Simulation summary

PbI₂ (0001) (P6₃mc) [4H polytype] with a GaS (0001) (P6₃/mmc) overlayer / r2SCAN+rVV10 with HSE06 band edges / Ev(GaS) - Ev(PbI₂) 0.515 eV / Ec(GaS) - Ec(PbI₂) 0.594 eV
monoclinic Cs₂TaI₄Br₂ (space group C2/m) / r2SCAN+rVV10 / calculated E_gap 0.54 eV
orthorhombic SiGe₂ (space group C222₁) / DFT (PBEsol) (remark: doubtful) / static dielectric constant κ 30.8
Ag2CuSn2 (space group I4/mmm) / hybrid DFT (HSE06) (remark: without LO-TO splitting) / top zone-centre optical mode 162 cm^-1
cubic Zr₆AgAu (space group Pm-3) / SG4 / formation energy from the elements -0.22 eV/atom
ThCr2Si2-type BaRu2As2 (space group I4/mmm) / DFT (r2SCAN) / N(EF) 0.34 per eV per atom
monoclinic SbPO₄ (antimony(III) phosphate) (space group P2₁/m), (101) face, outermost layer O, subsurface O and P, from the bulk band edges / r2SCAN+rVV10 / surface EA 3.22 eV
BeMgZn2Te4 (space group P-42m) / DFT (PBEsol) / vL (polycrystal) 3.911 km s⁻¹ / polycrystalline transverse sound velocity 2.076 km s⁻¹ / Debye temperature (elastic) 228.4 K
tetragonal BaSiAs₂ (space group I-42d) / r2SCAN+rVV10 / Vzz at the Ba nucleus 4.10 ×10²¹ V/m² / barium electric field gradient (EFG) asymmetry parameter 0.00 / magnitude of e²qQ/h at the Ba site 23.4 MHz / highest pure quadrupole resonance frequency of barium 11.7 MHz / Vzz at the Si nucleus 2.24 ×10²¹ V/m² / silicon electric field gradient (EFG) asymmetry parameter 0.00
trigonal MgZn₇O₈ (space group P3m1) / GW (G₀W₀@r2SCAN) / Z_VBM 0.76 / quasi-particle pole strength at the conduction band bottom 0.83
amorphous Ge46Si17Se27Te10 / r2SCAN+rVV10 (remark: a learned potential made the glass; its conductivities tend to be high) / glass-limit thermal conductivity at 300 K from Cahill's formula 0.45 W/(m·K) / high-temperature k_min from the Cahill model 0.46 W/(m·K) / longitudinal speed of sound 3.43 km s⁻¹ / transverse speed of sound 1.97 km s⁻¹
rhombohedral Mg₄RhPd₂Au (space group R-3m), -2% uniaxial deformation along [0001] / PET-MAD-S 1.6 (machine-learned potential) / softest optical mode frequency at q = 0 (negative if unstable) 74.95 cm^-1
orthorhombic Sr₂PaH₈ (space group Immm) / DFT (r2SCAN) / saturation magnetization 0.091 T / electron spin polarisation at εF 100 %
trigonal InAlPAs (space group P3m1) / MGGAC / electron effective mass 0.39 mₑ
trigonal InHfTe₂ (space group P-3m1) / r2SCAN+rVV10 / color coordinate L* 64 / a* (CIELAB colour) 12 / colour coordinate b* 1 / C* value in CIELAB color space 12
rhombohedral ZnSnSbAs (space group R3m), T = 300 K / r2SCAN+rVV10 / median mean free path (MFP) of heat-conducting phonons 120 nm / median vg of heat-carrying phonons 1.9 km s⁻¹ / κ-weighted median phonon relaxation time 69 ps
BaIn2Ge2 (space group P-3m1) / DFT (r2SCAN) / absorption cross section per particle volume (C_abs/V) for a small sphere immersed in water, 400 to 700 nm 9.2 μm²/μm³ / absorption cross section per particle volume (C_abs/V) for a small sphere immersed in water, 700 to 1350 nm 2.7 μm²/μm³
monoclinic In₇GaP₆Sb₂ (space group Cm) / DFT (r2SCAN) / calculated largest Eg near the Fermi energy 0.640 eV / calculated electronic gap between occupied and empty levels 0.640 eV
TlC3H2Se (space group P-1), holes / r2SCAN + spin-orbit coupling / maximum power factor divided by relaxation time at 300 K 13 ×10¹⁰ W/(m K² s) / maximum power factor divided by relaxation time at 600 K 27 ×10¹⁰ W/(m K² s) / maximum power factor divided by relaxation time at 900 K 36 ×10¹⁰ W/(m K² s)
ZnSSe (Se fraction 0.9375)/AlAs interface, pseudomorphic on Ge(110) / HSE06 + spin-orbit coupling / Ev(ZnS₀.₀₆₂₅Se₀.₉₃₇₅) - Ev(AlAs) -0.541 eV / calculated energy gap of ZnS₀.₀₆₂₅Se₀.₉₃₇₅ 2.328 eV / calculated energy gap of AlAs 1.967 eV
Na4MnO4 (space group P-1), (011) surface / the study of adsorption in HSE06 (starting from r2SCAN's structures) / Ead of H using HSE06 -0.97 eV
Rb2SnSbH (space group P21/m) / r2SCAN+rVV10 / 1D u_rms(Rb) at 0 K 0.057 Å / 1D u_rms(Sn) at 0 K 0.047 Å / 1D u_rms(Sb) at 0 K 0.047 Å / 1D u_rms(H) at 0 K 0.161 Å
orthorhombic CaMg₂Rh(100) slab (space group Pnma), outermost layer Ca, subsurface Rh / DFT (r2SCAN) / E_vac − EF 2.86 eV
Ca3Ag8 (space group C2/m) / DFT (r2SCAN) / Bader volume averaged over Ca sites 14.4 Å³ / Bader volume averaged over Ag sites 25.0 Å³